Calculated properties

According to DFT-r2SCAN, HfSi2(010)/Si(001) contact with P dopant atoms on interfacial Si sites (1.69 x 10^14 cm^-2) (remark: the contact is strongly strained; an idealized interface; this method failed its lab check) has an energy relative to the main interface site (in place of Si, in the interior of HfSi2) of 0.13 eV.